crystal	symmetry	functional	result
Zr5VSb2	I4/mcm	r2SCAN with spin–orbit coupling	orbital magnetic moment of vanadium with spins along c -0.030 μB; orbital moment μ_L of V for spins parallel to the a axis -0.022 μB
KGdTe4	P4/nbm	r2SCAN with spin–orbit coupling	m_orb(Gd) for M ∥ [110] 0.022 μB; m_orb(Gd) for M ∥ [1 −1 0] 0.023 μB
TiCoPdSn	F-43m	r2SCAN with spin–orbit coupling	m_orb(Co) for M ∥ [1 −1 1] 0.054 μB; m_orb(Co) for M ∥ [110] 0.057 μB
HfCoNiSn	F-43m	r2SCAN with spin–orbit coupling	m_orb(Co) for M ∥ [1 −1 1] 0.067 μB; m_orb(Ni) for M ∥ [1 −1 1] 0.014 μB; m_orb(Co) for M ∥ [110] 0.073 μB; m_orb(Ni) for M ∥ [110] 0.013 μB
Zr2FeIr3	R-3m	r2SCAN with spin–orbit coupling	orbital moment μ_L of Fe for spins parallel to the a axis 0.108 μB
CuMnCl6	C2/m	r2SCAN with spin–orbit coupling	Cu orbital moment for magnetization along the b axis 0.024 μB; orbital magnetic moment of copper with spins along [0.53 0 1] 0.026 μB
CrRh2Pd	R-3m	r2SCAN with spin–orbit coupling	orbital moment μ_L of Rh for spins parallel to the a axis 0.013 μB
MnFePtGa	Imm2	r2SCAN with spin–orbit coupling	orbital moment μ_L of Pt for spins parallel to the a axis 0.016 μB; Pt orbital moment for magnetization along the b axis 0.013 μB